First-principles data

hexagonal W5B21 (P63/m) / HSE06+D3 (remark: perhaps far from converged in the k-mesh; in the model cell's axes, which needn't be the real crystal's) / elastic stiffness c11 693 GPa / elastic stiffness c12 114 GPa / elastic stiffness c13 158 GPa / elastic stiffness c33 609 GPa / elastic stiffness c44 300 GPa / elastic stiffness c66 290 GPa